Calculated properties

1. TaTiC2 (P-6m2): DFT-r2SCAN volume of the unit cell (Z = 3) 141.0 Å³